[a photodiode's simulation (drift-diffusion, with HSE06's gap and AMSET on r2SCAN's bands)] SrSiO₃ [P-1, No. 2]: η × f_3dB = 0.00 GHz, QE (λ = 193 nm) = 0.00 %